{"formula": "lanthanum copper oxide La2CuO4", "sg": "No. 64", "xc": "r2SCAN+U", "net magnetic moment [μB/formula unit]": 0.00}
{"formula": "Ni2TiRe2TeO14", "sg": "No. 143", "xc": "r2SCAN+U+rVV10", "remark": "the magnetic order is undecided", "total magnetic moment [μB/formula unit]": 0.00}
{"formula": "Li4MnSnW2O12", "sg": "No. 1", "xc": "r2SCAN+U", "magnetic moment [μB/formula unit]": 3.0}
{"formula": "scandium tin boride Sc3SnB", "sg": "No. 221", "xc": "GGA-PBEsol", "magnetic moment [μB per formula unit]": 0.00}